Computed values

* G-phase Zr6Co16Ge7: r2SCAN meta-GGA mean Bader atomic volume of zirconium 14.9 Å3, mean Bader atomic volume of cobalt 12.3 Å3, mean Bader atomic volume of germanium 14.4 Å3
* Sr2AuGa (P21/m): r2SCAN meta-GGA mean Bader atomic volume of strontium 22.8 Å3, mean Bader atomic volume of gold 39.8 Å3, mean Bader atomic volume of gallium 36.4 Å3
* La5SbTe5 (C2/m): r2SCAN+rVV10 mean Bader atomic volume of lanthanum 24.3 Å3, mean Bader atomic volume of antimony 44.5 Å3, mean Bader atomic volume of tellurium 47.3 Å3
* Pt2AgIn (Cmmm): r2SCAN meta-GGA mean Bader atomic volume of platinum 19.0 Å3, mean Bader atomic volume of silver 14.8 Å3, mean Bader atomic volume of indium 14.2 Å3
* CrPd5Ag2 (I4/mmm): r2SCAN meta-GGA mean Bader atomic volume of chromium 10.7 Å3, mean Bader atomic volume of palladium 16.2 Å3, mean Bader atomic volume of silver 15.6 Å3
* Th7Os3 (P63mc): r2SCAN meta-GGA mean Bader atomic volume of thorium 27.3 Å3, mean Bader atomic volume of osmium 28.2 Å3
* La2SnP (Cmcm): r2SCAN+rVV10 mean Bader atomic volume of lanthanum 24.7 Å3, mean Bader atomic volume of tin 35.1 Å3, mean Bader atomic volume of phosphorus 35.1 Å3
* YAg2SnS4 (I-4m2): r2SCAN meta-GGA mean Bader atomic volume of silver 19.1 Å3, mean Bader atomic volume of yttrium 14.2 Å3, mean Bader atomic volume of tin 18.2 Å3, mean Bader atomic volume of sulfur 24.9 Å3
* Ba2YAg5Se6 (C2/m): r2SCAN+rVV10 mean Bader atomic volume of silver 20.6 Å3, mean Bader atomic volume of barium 26.7 Å3, mean Bader atomic volume of yttrium 15.5 Å3, mean Bader atomic volume of selenium 30.3 Å3
* ZnInVO4 (C2/m): r2SCAN+U mean Bader atomic volume of zinc 11.3 Å3, mean Bader atomic volume of indium 11.1 Å3, mean Bader atomic volume of vanadium 8.0 Å3, mean Bader atomic volume of oxygen 12.8 Å3
* Y3NiAu (C2/m): r2SCAN meta-GGA mean Bader atomic volume of yttrium 19.4 Å3, mean Bader atomic volume of nickel 27.9 Å3, mean Bader atomic volume of gold 35.4 Å3
* SrCa2Ni (C2/m): r2SCAN meta-GGA mean Bader atomic volume of strontium 42.6 Å3, mean Bader atomic volume of calcium 23.1 Å3, mean Bader atomic volume of nickel 42.0 Å3
* IrPtP (P21/c): r2SCAN meta-GGA mean Bader atomic volume of iridium 16.8 Å3, mean Bader atomic volume of platinum 17.3 Å3, mean Bader atomic volume of phosphorus 11.9 Å3
* SrIn2I4 (C2/m): r2SCAN+rVV10 mean Bader atomic volume of strontium 20.3 Å3, mean Bader atomic volume of indium 31.1 Å3, mean Bader atomic volume of iodine 52.4 Å3
* BaLaAg4 (Pmmm): r2SCAN meta-GGA mean Bader atomic volume of barium 26.9 Å3, mean Bader atomic volume of lanthanum 25.1 Å3, mean Bader atomic volume of silver 27.4 Å3
* Cu2NiSe2 (Ibam): r2SCAN meta-GGA mean Bader atomic volume of copper 12.1 Å3, mean Bader atomic volume of nickel 11.0 Å3, mean Bader atomic volume of selenium 20.8 Å3
* Pd3GaAs (Pmc21): r2SCAN meta-GGA mean Bader atomic volume of palladium 17.6 Å3, mean Bader atomic volume of gallium 13.3 Å3, mean Bader atomic volume of arsenic 19.8 Å3
* Ag2Cr3NbS8 (P1): r2SCAN meta-GGA mean Bader atomic volume of silver 24.7 Å3, mean Bader atomic volume of chromium 9.5 Å3, mean Bader atomic volume of niobium 11.8 Å3, mean Bader atomic volume of sulfur 25.1 Å3
* CrIrBr6 (C2): r2SCAN+U+rVV10 mean Bader atomic volume of chromium 10.1 Å3, mean Bader atomic volume of iridium 16.2 Å3, mean Bader atomic volume of bromine 30.7 Å3
* Ca2FeO3Br (P4/nmm): r2SCAN+U+rVV10 mean Bader atomic volume of calcium 12.3 Å3, mean Bader atomic volume of iron 7.7 Å3, mean Bader atomic volume of oxygen 13.8 Å3, mean Bader atomic volume of bromine 34.0 Å3
* C14H16O (P-1): r2SCAN+rVV10 mean Bader atomic volume of carbon 9.2 Å3, mean Bader atomic volume of hydrogen 6.6 Å3, mean Bader atomic volume of oxygen 16.5 Å3
* ErNiIn (P-62m): r2SCAN meta-GGA mean Bader atomic volume of erbium 16.3 Å3, mean Bader atomic volume of nickel 19.3 Å3, mean Bader atomic volume of indium 22.7 Å3
* Rh2NiGa (Fm-3m): r2SCAN meta-GGA mean Bader atomic volume of rhodium 15.5 Å3, mean Bader atomic volume of nickel 10.3 Å3, mean Bader atomic volume of gallium 10.6 Å3
* Ir5Zn2GeB2 (P4/mbm): r2SCAN meta-GGA mean Bader atomic volume of iridium 16.7 Å3, mean Bader atomic volume of zinc 10.2 Å3, mean Bader atomic volume of germanium 10.9 Å3, mean Bader atomic volume of boron 6.0 Å3
* NiAu6Zn3 (P21/m): r2SCAN meta-GGA mean Bader atomic volume of nickel 11.3 Å3, mean Bader atomic volume of gold 18.6 Å3, mean Bader atomic volume of zinc 11.3 Å3
* hexagonal Mn3Sn: r2SCAN meta-GGA mean Bader atomic volume of manganese 14.3 Å3, mean Bader atomic volume of tin 23.0 Å3
* NiInSn (F-43m): r2SCAN meta-GGA mean Bader atomic volume of nickel 15.5 Å3, mean Bader atomic volume of indium 20.0 Å3, mean Bader atomic volume of tin 23.1 Å3
* CrFe2B4 (Immm): r2SCAN meta-GGA mean Bader atomic volume of chromium 8.0 Å3, mean Bader atomic volume of iron 9.0 Å3, mean Bader atomic volume of boron 7.3 Å3
* Ti2PdCu3Al2 (P-4m2): r2SCAN meta-GGA mean Bader atomic volume of titanium 10.0 Å3, mean Bader atomic volume of palladium 22.1 Å3, mean Bader atomic volume of copper 16.9 Å3, mean Bader atomic volume of aluminum 8.8 Å3
* Zr4NbAl3 (I4/mcm): r2SCAN meta-GGA mean Bader atomic volume of zirconium 17.9 Å3, mean Bader atomic volume of niobium 20.8 Å3, mean Bader atomic volume of aluminum 22.3 Å3
* Ca2Ir3Al9 (Cmcm): r2SCAN meta-GGA mean Bader atomic volume of calcium 13.0 Å3, mean Bader atomic volume of iridium 39.9 Å3, mean Bader atomic volume of aluminum 10.0 Å3
* CaPd2Au3 (P6/mmm): r2SCAN meta-GGA mean Bader atomic volume of calcium 14.6 Å3, mean Bader atomic volume of palladium 18.9 Å3, mean Bader atomic volume of gold 21.6 Å3